Computed values

We ran r²SCAN with HSE06 band edges on Fe on Mg's site in MgZnS2 (Pmc21) and found that its ZPL (e⁻ capture at q = +1) is 2.44 eV, its Franck-Condon shift dFC for capture of an electron by a center of charge +1 is 0.34 eV, its average phonon energy for electron capture in charge state +1 is 35 meV, its Huang–Rhys factor S (lower bound, electron capture, q = +1) is 9.7, its classical activation energy for non-radiative electron capture by a centre of charge +1 is 3.20 eV and its emission peak energy for radiative electron capture in charge state +1 is 2.10 eV.
We ran PET-OMat-S (machine-learned potential) on monoclinic InGa₂AlAs₂P₂ (P2) and found that its average volume per atom is 23.6 Å^3/atom.